Calculated properties

r²SCAN gives MgGeAs2 [I-42d] a cell volume V (16 atoms) of 394.6 Å³.